Calculated properties

Formula & Space group & System & Theory & Remark & Result \\
\hline
O1-NiO$_2$ & - & O vacancy defect, chemical potentials set by the host's decomposition products & r2SCAN+rVV10 with HSE06 band edges & - & ΔE$_f$(q = +1) with the Fermi energy at the VBM 1.10 eV; ΔE$_f$(q = 0) with the Fermi energy at the VBM 2.04 eV; ΔE$_f$(q = -1) with the Fermi energy at the VBM 3.82 eV \\
AgCd2InSe4 & I-42m & N on Se's site, in the growth that favours it most & r2SCAN+rVV10 with HSE06 band edges & further charges may be stable & ΔE$_f$(q = +2) with the Fermi energy at the VBM 4.65 eV; ΔE$_f$(q = +1) with the Fermi energy at the VBM 4.72 eV; ΔE$_f$(q = 0) with the Fermi energy at the VBM 4.01 eV; ΔE$_f$(q = -1) with the Fermi energy at the VBM 4.31 eV \\
monoclinic AgAuCl$_4$ & C2/c & S substitutional on Cl, 8f (0.12, 0.02, 0.41), at equilibrium with the competing phases the host would decompose into & r2SCAN+rVV10 with HSE06 band edges & - & ΔE$_f$(q = 0) with the Fermi energy at the VBM 0.90 eV; ΔE$_f$(q = -1) with the Fermi energy at the VBM 2.61 eV \\
cubic perovskite CsCaF$_3$ & - & Na substitutional on Ca, under the most favorable growth conditions for the defect & r2SCAN with HSE06 band edges & further charges may be stable & ΔE$_f$(q = 0) with the Fermi energy at the VBM 0.43 eV; ΔE$_f$(q = -1) with the Fermi energy at the VBM 2.92 eV \\
tetragonal AgAl$_3$As$_2$Te$_2$ & P$\bar{4}$m2 & Te-on-As antisite defect, under the most favorable growth conditions for the defect & r2SCAN+rVV10 with HSE06 band edges & - & ΔE$_f$(q = +1) with the Fermi energy at the VBM -0.07 eV; ΔE$_f$(q = -1) with the Fermi energy at the VBM 2.65 eV \\
tetragonal MgHgZn$_2$Se$_4$ & I$\bar{4}$2m & Mn substitutional on Mg, under the most favorable growth conditions for the defect & r2SCAN+rVV10 with HSE06 band edges & - & ΔE$_f$(q = -1) with the Fermi energy at the VBM 2.85 eV \\
orthorhombic MgHg$_2$S$_3$ & Imm2 & Li substitutional on Hg, under the most favorable growth conditions for the defect & r2SCAN+rVV10 with HSE06 band edges & further charges may be stable & ΔE$_f$(q = +1) with the Fermi energy at the VBM 1.03 eV; ΔE$_f$(q = -1) with the Fermi energy at the VBM 1.10 eV \\
zinc-blende AlN & - & N vacancy defect, under the most favorable growth conditions for the defect & r2SCAN with HSE06 band edges & - & ΔE$_f$(q = +3) with the Fermi energy at the VBM -2.92 eV; ΔE$_f$(q = +2) with the Fermi energy at the VBM -2.26 eV; ΔE$_f$(q = +1) with the Fermi energy at the VBM -1.13 eV; ΔE$_f$(q = 0) with the Fermi energy at the VBM 3.04 eV; ΔE$_f$(q = -1) with the Fermi energy at the VBM 7.86 eV \\
orthorhombic CaGa$_2$S$_4$ & Fddd & N substitutional on S, 32h position, fractional coordinates 0.0, 0.34, 0.5, optimal growth conditions for forming this defect & r2SCAN with HSE06 band edges & - & ΔE$_f$(q = +1) with the Fermi energy at the VBM 3.91 eV; ΔE$_f$(q = 0) with the Fermi energy at the VBM 2.95 eV; ΔE$_f$(q = -1) with the Fermi energy at the VBM 3.86 eV \\
monoclinic Ba$_3$In$_2$P$_4$ & C2/c & Ba vacancy defect, 4e site at (0, 0.1, 0.25), most favorable growth conditions for the defect & r2SCAN+rVV10 with HSE06 band edges & - & ΔE$_f$(q = +4) with the Fermi energy at the VBM 1.26 eV; ΔE$_f$(q = +3) with the Fermi energy at the VBM 1.67 eV; ΔE$_f$(q = +2) with the Fermi energy at the VBM 1.59 eV; ΔE$_f$(q = +1) with the Fermi energy at the VBM 1.98 eV; ΔE$_f$(q = 0) with the Fermi energy at the VBM 2.14 eV; ΔE$_f$(q = -2) with the Fermi energy at the VBM 2.93 eV \\
triclinic K$_5$Na$_3$Mo$_4$O$_{16}$ & P1 & Mg substitutional on Na, 1a site (0.7, 0.36, 0.08), most favorable growth conditions for the defect & r2SCAN with HSE06 band edges & further charges may be stable & ΔE$_f$(q = +1) with the Fermi energy at the VBM -3.51 eV; ΔE$_f$(q = 0) with the Fermi energy at the VBM 0.61 eV; ΔE$_f$(q = -1) with the Fermi energy at the VBM 7.37 eV \\
orthorhombic CdSiAsP & I2$_1$2$_1$2$_1$ & Al substitutional on Si, under the most favorable growth conditions for the defect & r2SCAN with HSE06 band edges & - & ΔE$_f$(q = +1) with the Fermi energy at the VBM 1.37 eV; ΔE$_f$(q = 0) with the Fermi energy at the VBM 1.07 eV; ΔE$_f$(q = -1) with the Fermi energy at the VBM 1.10 eV \\
diopside (CaMgSi2O6) & C2/c & Si on Mg's site, in the growth that favours it most & r2SCAN with HSE06 band edges & further charges may be stable & ΔE$_f$(q = +2) with the Fermi energy at the VBM -6.05 eV; ΔE$_f$(q = 0) with the Fermi energy at the VBM 4.48 eV \\
K2AgSb3O9 & Pn-3 & Ag vacancy, in the growth that favours it most & r2SCAN with HSE06 band edges & further charges may be stable & ΔE$_f$(q = 0) with the Fermi energy at the VBM 0.92 eV; ΔE$_f$(q = -1) with the Fermi energy at the VBM 2.14 eV \\
monoclinic RbVO(P$_2$O$_7$) & P2$_1$/c & O vacancy defect, 4e site at (0.04, 0.02, 0.9), most favorable growth conditions for the defect & r2SCAN with HSE06 band edges & further charges may be stable & ΔE$_f$(q = +2) with the Fermi energy at the VBM -2.63 eV; ΔE$_f$(q = +1) with the Fermi energy at the VBM -1.62 eV; ΔE$_f$(q = 0) with the Fermi energy at the VBM 0.86 eV \\
monoclinic PtTeSe$_4$ & C2/m & Pt-on-Te antisite defect, under the most favorable growth conditions for the defect & r2SCAN+rVV10 with HSE06 band edges & - & ΔE$_f$(q = 0) with the Fermi energy at the VBM -0.09 eV \\
monoclinic Ac$_3$Si$_2$S$_8$I & C2/c & Si-on-S antisite defect, Wyckoff site 8f, x = 0.22, y = 0.43, z = 0.41, optimal growth conditions for forming this defect & r2SCAN+rVV10 with HSE06 band edges & further charges may be stable & ΔE$_f$(q = +4) with the Fermi energy at the VBM -1.58 eV; ΔE$_f$(q = +3) with the Fermi energy at the VBM -0.36 eV; ΔE$_f$(q = +2) with the Fermi energy at the VBM 0.58 eV; ΔE$_f$(q = +1) with the Fermi energy at the VBM 1.92 eV; ΔE$_f$(q = 0) with the Fermi energy at the VBM 3.49 eV; ΔE$_f$(q = -1) with the Fermi energy at the VBM 5.64 eV \\
Sr4AlNbO8 & P21/c & Al vacancy, in the growth that favours it most & r2SCAN with HSE06 band edges & further charges may be stable & ΔE$_f$(q = +1) with the Fermi energy at the VBM 1.49 eV; ΔE$_f$(q = 0) with the Fermi energy at the VBM 3.02 eV; ΔE$_f$(q = -1) with the Fermi energy at the VBM 4.87 eV; ΔE$_f$(q = -2) with the Fermi energy at the VBM 7.20 eV; ΔE$_f$(q = -3) with the Fermi energy at the VBM 8.89 eV \\
Mg3TeO6 & R3 & C on O's site, site 9b at 0.04 0.7 0.77, in the growth that favours it most & r2SCAN with HSE06 band edges & further charges may be stable & ΔE$_f$(q = +2) with the Fermi energy at the VBM 1.86 eV; ΔE$_f$(q = 0) with the Fermi energy at the VBM 7.78 eV; ΔE$_f$(q = -1) with the Fermi energy at the VBM 11.67 eV; ΔE$_f$(q = -2) with the Fermi energy at the VBM 16.97 eV \\
monoclinic Bi$_{14}$O$_{16}$(SeO$_4$)$_5$ & C2 & interstitial H, chemical potentials set by the host's decomposition products & r2SCAN with HSE06 band edges & - & ΔE$_f$(q = +1) with the Fermi energy at the VBM -1.16 eV; ΔE$_f$(q = 0) with the Fermi energy at the VBM 1.36 eV; ΔE$_f$(q = -1) with the Fermi energy at the VBM 3.07 eV \\
monoclinic Ba$_3$Sb$_2$S$_7$ & C2/c & Br substitutional on S, Wyckoff site 8f, x = 0.25, y = 0.1, z = 0.63, optimal growth conditions for forming this defect & r2SCAN+rVV10 with HSE06 band edges & - & ΔE$_f$(q = +1) with the Fermi energy at the VBM -0.21 eV; ΔE$_f$(q = -1) with the Fermi energy at the VBM 2.04 eV \\
orthorhombic GeAsSe & Pnna & Sb substitutional on Se, under the most favorable growth conditions for the defect & r2SCAN+rVV10 with HSE06 band edges & - & ΔE$_f$(q = +1) with the Fermi energy at the VBM 0.50 eV; ΔE$_f$(q = 0) with the Fermi energy at the VBM 1.05 eV; ΔE$_f$(q = -1) with the Fermi energy at the VBM 2.39 eV \\
cubic La$_3$Au$_3$Bi$_4$ & I$\bar{4}$3d & Ba substitutional on Au, under the most favorable growth conditions for the defect & r2SCAN+rVV10 with HSE06 band edges & - & ΔE$_f$(q = +1) with the Fermi energy at the VBM 4.40 eV; ΔE$_f$(q = 0) with the Fermi energy at the VBM 5.17 eV \\
ceria (CeO$_2$) & Fm$\bar{3}$m & interstitial Co, under the most favorable growth conditions for the defect & r2SCAN with HSE06 band edges & further charges may be stable & ΔE$_f$(q = +4) with the Fermi energy at the VBM -4.42 eV; ΔE$_f$(q = +3) with the Fermi energy at the VBM -3.83 eV; ΔE$_f$(q = +2) with the Fermi energy at the VBM -3.09 eV; ΔE$_f$(q = +1) with the Fermi energy at the VBM 0.37 eV \\